monoclinic CsInTeO₃BrCl (P2₁/c) | r2SCAN | unit cell volume (Z = 4): 787.2 Å³
Zr15Ni16Sn16Sb (I-43m) | r2SCAN | unit cell volume (Z = 2): 1837 Å³
orthorhombic Mo₂SnO₆ (Pmn2₁) | r2SCAN+U+rVV10 | unit cell volume (Z = 8): 839.5 Å³
tetragonal ytterbium(II) fluoride (P4₂/mnm) | r2SCAN | unit cell volume (Z = 2): 101.3 Å³ | volume per atom: 16.88 Å³
tetragonal SnScZn₂ (P4/mmm) | SOGGA | unit cell volume (Z = 1): 70.47 Å³
Fe3Cr2O7F7 (P-1) | PBE | unit cell volume: 283.9 Å³ | number of atoms in the cell: 19
tetragonal CdZnSr₄Ge₄O₂S₁₂ (P-4) | PBEsol | unit cell volume: 551.8 Å³ | number of formula units Z: 1
Ti2NbAlB8 (P6/mmm) | r2SCAN | unit cell volume: 104.4 Å³ | number of atoms in the cell: 12
tetragonal ZrHf₃O₈ (I-42m) | SevenNet-l3i5 (machine-learned potential) | unit cell volume: 546.4 Å³ | number of atoms in the cell: 48 | volume per atom: 11.38 Å³
BaHg (Pm-3m) | PET-OMAD-S (machine-learned potential) | unit cell volume: 68.70 Å³ | number of formula units Z: 1
RbPdUS3 (Cmcm) | r2SCAN+rVV10 | unit cell volume: 579.4 Å³ | number of atoms in the cell: 24
BaCa4Zn5 (P4/mmm) | r2SCAN | unit cell volume: 260.3 Å³ | number of formula units Z: 1
orthorhombic Ba₃GeS₅ (Pnma) | r2SCAN+rVV10 | unit cell volume: 987.1 Å³ | number of formula units Z: 4
orthorhombic Sc₂LaSi₄ (Immm) | r2SCAN | unit cell volume (Z = 2): 275.0 Å³ | volume per atom: 19.64 Å³
half-Heusler SnCuMg | LDA | unit cell volume: 224.0 Å³ | number of atoms in the cell: 12 | volume per atom: 18.67 Å³
tetragonal barium molybdate | HSE06 | unit cell volume: 404.4 Å³ | number of formula units Z: 4
orthorhombic Al₂InAs₃ (Pmn2₁) | r2SCAN | unit cell volume (Z = 2): 295.1 Å³ | volume per atom: 24.59 Å³
trigonal strontium digermanide (P-3m1) | vdW-DF2 | unit cell volume: 84.96 Å³ | number of formula units Z: 1
tetragonal lithium gallate (P4/mmm) | LDA | unit cell volume: 31.93 Å³ | number of atoms in the cell: 4
cubic GaIn₃P₄ (P-43m) | r2SCAN+rVV10 | unit cell volume (8 atoms): 192.3 Å³
NaAu (P63/mmc) | r2SCAN+rVV10 | unit cell volume: 98.40 Å³ | number of formula units Z: 2 | volume per atom: 24.60 Å³
orthorhombic NiSrGe₃ (Fmm2) | HSE12s | unit cell volume (20 atoms): 377.0 Å³ | volume per atom: 18.85 Å³
cubic hafnium diselenide (Pa-3) | PBE+D3(BJ) | unit cell volume (12 atoms): 279.2 Å³ | volume per atom: 23.26 Å³
Ca12Fe8Zr7SnSi4O48 (P-1) | r2SCAN+U | unit cell volume (Z = 1): 1004 Å³